Calculations on Cl6MgRu [P-31m] with HSE06 yield a calculated E_gap of 1.9 eV.
With HSE06, we obtain for FrO8P2Ta [C2/m] a calculated E_gap of 5.1 eV.